Simulation summary

| Formula | Symmetry | Theory | Result |
|---|---|---|---|
| orthorhombic Al2Pt6Gd2P | Amm2 | PBE+U | unit cell volume 393.1 Å³; number of atoms in the cell 22; volume per atom 17.87 Å³ |
| rhombohedral TlRb2NaBr6 | R-3 | r2SCAN | cell volume V (hexagonal axes, 30 atoms) 1038 Å³ |
| trigonal AlInAs2 | P3m1 | r2SCAN | unit cell volume 102.2 Å³; number of formula units Z 1 |
| orthorhombic Al2Ga3B3P8 | P222 | r2SCAN | unit cell volume (Z = 1) 269.1 Å³ |
| Zn2Fe3N3 | P63/mmc | r2SCAN | unit cell volume 197.1 Å³; number of formula units Z 2 |
| tetragonal Al5AgTa2 | P4/mmm | SevenNet-0 (machine-learned potential) | volume of the unit cell (Z = 1) 130.1 Å³ |
| β-GaTe | - | PBE+D3(BJ) | cell volume 239.9 Å³; number of formula units Z 4 |
| mcconnellite (CrCuO2) | - | r²SCAN+U+rVV10 | cell volume (hexagonal axes) 129.8 Å³; number of formula units Z 3 |
| LiGaS2 | I-42d | PET-OMat-S (machine-learned potential) | cell volume V (16 atoms) 327.4 Å³ |
| orthorhombic CaBaGe | Pnma | HSE06 | unit cell volume 404.8 Å³; number of atoms in the cell 12; volume per atom 33.73 Å³ |
| Cu4AuSi | Imma | r2SCAN | volume of the unit cell (24 atoms) 307.4 Å³ |
| tetragonal ZnAu2Pt | P4/mmm | HSE06 | cell volume (4 atoms) 63.83 Å³ |
| tetragonal MoZrO4 | I4_1/amd | r2SCAN | unit-cell volume (Z = 4) 251.6 Å³ |
| tetragonal TiPbO2S | P4/mmm | SevenNet-0 (machine-learned potential) | unit cell volume (Z = 1) 76.30 Å³; volume per atom 15.26 Å³ |
| tetragonal Sn2CuPdBa | I-4m2 | r2SCAN | volume of the conventional unit cell (Z = 2) 246.5 Å³ |
| cubic AlFe4GeO8 | F-43m | SevenNet-l3i5 (machine-learned potential) | unit cell volume (Z = 4) 606.4 Å³ |
| triclinic IAtCl2 | P-1 | rVV10 | cell volume 278.9 Å³; number of atoms in the cell 8 |
| orthorhombic Mo2Ta2CN3 | Pmm2 | PBEsol | conventional cell volume 82.60 Å³; number of formula units Z 1; volume per atom 10.32 Å³ |
| tetragonal PbBaF4 | P4/mmm | r2SCAN | unit cell volume (Z = 1) 111.1 Å³ |
| tetragonal Zn3Mg2Se5 | I-4m2 | r2SCAN | volume of the unit cell 482.4 Å³; number of formula units Z 2 |
| orthorhombic RhWO4 | Cmmm | HSE06 | cell volume V 129.1 Å³; number of atoms in the cell 12 |
| tetragonal CuV7 | I4/mmm | r2SCAN | volume of the unit cell 208.7 Å³; number of formula units Z 2 |
| monoclinic Al7InN8 | Pm | PBE | unit cell volume 179.9 Å³; number of formula units Z 1 |
| orthorhombic Zn4Pd4Ti3 | Immm | r2SCAN | conventional cell volume 325.2 Å³; number of formula units Z 2 |